First-principles data

- La2CuIrO6 (C2/m): DFT-HSE06 computed least direct gap 1.60 eV
- Cs$_{3}$Po$_{2}$Rb (P$\bar{4}$m2, #115): r2SCAN+rVV10 computed least direct gap 1.72 eV, computed band gap with spin-orbit coupling 1.18 eV